Simulation summary

Compound; Space group; System; Theory; Result
La2Co3IrP4; P-4m2; -; r2SCAN meta-GGA; resistivity–mean free path product along the worst axis 41.8 ×10⁻¹⁶ Ω m²
Sc3Zr; Pm-3m; -; DFT-LDA; E_f 0.0 eV atom⁻¹
Pd2ZnIn; P4/mmm; -; r2SCAN meta-GGA; resistivity–mean free path product along the worst axis 8.78 ×10⁻¹⁶ Ω m²
InGaAsP; R3m; T/K = 300; r²SCAN+rVV10; "phonon frequency at 50% of cumulative κ_lat (grain size 100 nm) 64 1/cm; phonon frequency at 90% of cumulative κ_lat (grain size 100 nm) 132 1/cm"
AgNi2Te3; P-3m1; -; r2SCAN meta-GGA; "partial DOS of Ag 4d states at E_F per eV and Ag atom 0.026; partial DOS of Ni 3d states at E_F per eV and Ni atom 0.17; partial DOS of Te 5s states at E_F per eV and Te atom 0.008; partial DOS of Te 5p states at E_F per eV and Te atom 0.23"
Na2BeB2O5; C2/c; T/K = 600; r2SCAN meta-GGA; "median heat-carrier MFP 2.1 nm; median phonon group velocity (heat-carrying modes) 3.0 km s⁻¹; median relaxation time τ of the heat carriers 0.70 ps"
Ni2ZnAl2; P-3m1; -; r2SCAN meta-GGA; calculated band gap 0.0 eV
Mg2IrAu; P4/mmm; -; r2SCAN meta-GGA; "number of 5d electrons per iridium atom in filled states 8.6; Ir 5d-band center vs. E_F (occupied states) -2.30 eV; number of 5d electrons per gold atom in filled states 9.8; Au 5d-band center vs. E_F (occupied states) -5.48 eV"
Cu2CdGeTeSe3; Cm; germanium monovacancy, in the growth limit that most favours this defect; r²SCAN+rVV10 with HSE06 band edges; formation energy with the Fermi level at midgap 2.46 eV
LaVF6; Fm-3m; -; r²SCAN+U shifted to the HSE06 gap; "refractive index in the long-wavelength limit 1.42; ε_inf 2.02; real part of the complex refractive index at 589 nm 1.43; Abbe no. 62; direct optical absorption onset E_onset at 1 μm⁻¹ 3.76 eV; calculated optical absorption onset relative to E_g 0.20 eV"
ZnGa6Al; C2/m; -; r2SCAN meta-GGA; "partial DOS of Zn 3d states at E_F per eV and Zn atom 0.013; partial DOS of Ga 4s states at E_F per eV and Ga atom 0.073; partial DOS of Ga 4p states at E_F per eV and Ga atom 0.29; partial DOS of Al 3p states at E_F per eV and Al atom 0.23"
CdSb2S3Br2; C2/m; -; r²SCAN+rVV10; "EFG tensor eigenvalue V_zz for Cd -4.01 ×10²¹ V/m²; asymmetry parameter η of the Cd EFG tensor 0.02"